{"formula": "Y2AgGa", "sg": "Amm2", "xc": "r2SCAN meta-GGA", "dNN(Ag–Ga) [Å]": 2.85, "dNN(Y–Ga) [Å]": 3.05, "dNN(Y–Ag) [Å]": 3.07}
{"formula": "Ni9FeSi2", "sg": "P4/mmm", "xc": "r2SCAN meta-GGA", "remark": "metallic, and in good metals electrons carry most of the heat", "B/G ratio": 2.00, "longitudinal acoustic velocity [km s⁻¹]": 6.74, "vt [km s⁻¹]": 3.69, "mean sound speed [km s⁻¹]": 4.12, "Debye temp. [K]": 559, "minimum lattice thermal conductivity κ_min [W m-1 K-1]": 1.6}